Within DFT-PBEsol, hexagonal Be3Al2Si6O18 in #192 is found to have a volume of the conventional unit cell (Z = 2) of 683.2 Å³.
orthorhombic Cr3TeSe2 in #63 was studied in r²SCAN+rVV10, where its unit cell volume equals 491.5 Å³ and its number of formula units Z equals 4.
tetragonal Mn2RuO4 in #76 was studied in DFT (r2SCAN), where its unit-cell volume (28 atoms) equals 310.5 Å³.
CaInAlF6 in P312 was studied in rMS-RPBEl, where its conventional cell volume equals 166.7 Å³ and its number of formula units Z equals 1.
InGa4Al3As8 in R3m was studied in DFT-PBEsol, where its unit cell volume (hexagonal axes) equals 1123 Å³ and its number of formula units Z equals 3.
rhombohedral RuZrTaN2 in #160 was studied in DFT-PBEsol, where its cell volume V (hexagonal axes, 15 atoms) equals 181.5 Å³ and its volume per atom equals 12.10 Å³.
Within DFT (r2SCAN), ZnInAlSe2S2 in C2 is found to have a cell volume V of 340.8 Å³ and a number of formula units Z of 2.
Within r²SCAN+rVV10, monoclinic PdAuBi3 in #6 is found to have a unit cell volume of 507.0 Å³ and a number of atoms in the cell of 20.
Within HSE03, monoclinic Pb3ZnSTe2Se in #6 is found to have a cell volume (Z = 1) of 251.3 Å³ and a volume per atom of 31.41 Å³.
Within r²SCAN+U, LaCeAl2O6 in P4/mmm is found to have a unit cell volume of 107.8 Å³ and a number of formula units Z of 1.
Within DFT-PBEsol, tetragonal Al2TeSe4 in #87 is found to have a volume of the unit cell of 351.2 Å³ and a number of atoms in the cell of 14.
Within SevenNet-l3i5 (machine-learned potential), tetragonal AgMn2TlTe4 in #121 is found to have a unit cell volume (Z = 2) of 541.5 Å³ and a volume per atom of 33.85 Å³.